DFT results

- I4/mmm WSi2(001) on P63/mmc Ta3AlC2(0001): r²SCAN+rVV10 work of separation (WoS) 4.89 J/m², shortest distance across the interface 2.42 Å, contact potential difference -0.40 eV
- I41/amd HfSiO4(101) on I-42d MgSiAs2(110): r²SCAN+rVV10 work of separation (WoS) 1.36 J/m², shortest distance across the interface 1.82 Å, interface dipole Δ -2.28 eV
- WSi-terminated W5Si3(110) (W5Si3 structure)/Ag(001) interface: r²SCAN+rVV10 interfacial cleavage energy 2.74 J/m², work of adhesion (capped at twice the metal surface energy) 2.59 J/m², equilibrium contact angle 0 degrees, vertical distance across the interface 2.06 Å
- Mo(110) (Im-3m) grown on LaAlO3(10-14) (R-3c): r²SCAN+rVV10 (remark: this method failed a lab check: work of separation) work of separation (WoS) 1.83 J/m²
- Mg(0001) (P6_3/mmc) grown on MgPd(110) (Pm-3m): r²SCAN+rVV10 work of separation (WoS) 1.87 J/m², shortest distance across the interface 2.57 Å, contact potential difference -0.379 eV
- NbPd3(112) (I4/mmm) grown on GeS(100) (Pnma): r²SCAN+rVV10 (remark: this method failed a lab check: work of separation) work of separation (WoS) 1.54 J/m²
- OsAs2(010) (Pnnm) grown on CsCl(110) (Pm-3m): r²SCAN+rVV10 work of separation (WoS) 0.28 J/m², shortest distance across the interface 3.64 Å, interface dipole Δ 0.66 eV
- Co2B(110) (I4/mcm) grown on CaAg(010) (Cmcm): r²SCAN+rVV10 work of separation (WoS) 2.46 J/m², shortest distance across the interface 2.70 Å, contact potential difference 2.36 eV
- NbSb2(20-1) (C2/m) grown on BaMg2Sb2(10-11) (P-3m1): r²SCAN+rVV10 (remark: this method failed a lab check: work of separation) work of separation (WoS) 0.64 J/m²
- Na(110) (Im-3m) grown on PdCoO2(01-12) (R-3m): r²SCAN+rVV10 work of separation (WoS) 1.45 J/m², shortest distance across the interface 2.22 Å, contact potential difference -2.20 eV
- Co2Si(001) (Pnma) grown on AlN(11-20) (P6_3mc): r²SCAN+rVV10 (remark: this method failed a lab check: work of separation) work of separation (WoS) 2.18 J/m²
- TaNi3(001) (Pmmn) grown on ZnSiAs2(110) (I-42d): r²SCAN+rVV10 (remark: this method failed a lab check: work of separation) work of separation (WoS) 2.67 J/m²
- I4/mmm Ba4Sb2O(101) on Cmc21 Si2N2O(110): r²SCAN+rVV10 work of separation (WoS) 2.31 J/m², shortest distance across the interface 1.60 Å, interface dipole Δ -2.89 eV
- P4/mmm Ba2Nb5O9(001) on P-6m2 TaN(10-10): r²SCAN+rVV10 work of separation (WoS) 2.00 J/m², shortest distance across the interface 2.20 Å, contact potential difference -2.50 eV
- BaSi2O5(100) (Pnma) grown on ZnSe(111)A (F-43m): r²SCAN+rVV10 work of separation (WoS) 0.467 J/m², shortest distance across the interface 2.04 Å, interface dipole Δ -2.01 eV
- Fm-3m NbN(100) on Cmc21 MoP2(010): r²SCAN+rVV10 work of separation (WoS) 1.51 J/m², shortest distance across the interface 2.58 Å, contact potential difference -1.65 eV
- Rh(111) on Ti-ended Ti3SiC2(0001) (312 MAX structure): r²SCAN+rVV10 (remark: this method failed its lab check) interfacial cleavage energy 6.04 J/m², work of adhesion (capped at twice the metal surface energy) 5.34 J/m², equilibrium contact angle 0 degrees
- NaTaO3(120) (orthorhombic perovskite structure)/Ir(111) interface: r²SCAN+rVV10 (remark: this method failed a lab check: a work of adhesion's change between two substrates) interfacial cleavage energy 0.84 J/m², work of adhesion (capped at twice the metal surface energy) 0.84 J/m², equilibrium contact angle 135 degrees
- SiO2(101) (I-42d) grown on Fe2O3(0001) (R-3c): r²SCAN+rVV10 work of separation (WoS) 1.05 J/m², shortest distance across the interface 1.61 Å, interface dipole Δ 3.02 eV
- I4/mcm TiSb2(101) on Pm-3m TbHg(110): r²SCAN+rVV10 work of separation (WoS) 2.10 J/m², shortest distance across the interface 2.82 Å, contact potential difference 0.74 eV
- Sb2TeSe2(0001) (R3m) grown on Zr3GeO8(001) (I-42m): r²SCAN+rVV10 work of separation (WoS) 0.33 J/m², shortest distance across the interface 3.27 Å
- Im-3m Nb(110) on I4/mmm Bi2O2Se(101): r²SCAN+rVV10 (remark: this method failed a lab check: work of separation) work of separation (WoS) 3.30 J/m²
- Zn2SnO4(001) (Imma) [spinel (100)] grown on BaH2(001) (Pnma): r²SCAN+rVV10 work of separation (WoS) 1.70 J/m², shortest distance across the interface 1.61 Å, interface dipole Δ 1.80 eV
- Ni2Si(001) (Pnma) grown on AlF3(01-12) (R-3c): r²SCAN+rVV10 (remark: this method failed a lab check: work of separation) work of separation (WoS) 0.54 J/m²
- Al(100) (Fm-3m) grown on ZrSi(010) (Cmcm), lattice match 3: r²SCAN+rVV10 work of separation (WoS) 2.29 J/m², shortest distance across the interface 2.43 Å, contact potential difference -0.232 eV
- Fd-3m Si(110) on I-42d CuAlS2(110), fit 2: r²SCAN+rVV10 interfacial separation energy per unit area 2.05 J/m², minimum film–substrate interatomic distance 2.24 Å
- Pm-3m Sc3InN(110) on I-42d ZnGeAs2(110): r²SCAN+rVV10 (remark: this method failed a lab check: work of separation) work of separation (WoS) 1.99 J/m²
- Cu(110) (Fm-3m) grown on BeSe(110) (F-43m): r²SCAN+rVV10 (remark: this method failed a lab check: work of separation) work of separation (WoS) 1.14 J/m²
- Tl2O(0001) (R-3m) grown on InN(0001)A (P6_3mc): r²SCAN+rVV10 work of separation (WoS) 1.29 J/m², shortest distance across the interface 2.43 Å
- S-terminated Ti2SC(0001) (211 MAX structure)/Nb(110) interface: r²SCAN+rVV10 interfacial cleavage energy 3.40 J/m², work of adhesion (capped at twice the metal surface energy) 3.40 J/m², equilibrium contact angle 68.2 degrees, vertical distance across the interface 1.99 Å
- RbLaS2(10-14) (R-3m) grown on Ca4P2O(001) (I4/mmm): r²SCAN+rVV10 work of separation (WoS) 1.22 J/m², shortest distance across the interface 2.71 Å, interface dipole Δ -0.181 eV
- Al(100) (Fm-3m) grown on TaN(10-10) (P-6m2), lattice match 2: r²SCAN+rVV10 work of separation (WoS) 2.56 J/m², shortest distance across the interface 1.90 Å, contact potential difference -0.988 eV